Computed values

DFT (PBEsol) run on rhombohedral NaSbTe2 (R-3m), temperature: 600, carriers: holes, doping: 19 finished: longitudinal sound velocity = 3.2 km s⁻¹